Computed values

HSE06 gives Mg2Y3Ga intermetallic [P-3m1] a density of states N(E) averaged over approximately EF ± 0.2 eV of 0.606 states/eV per atom.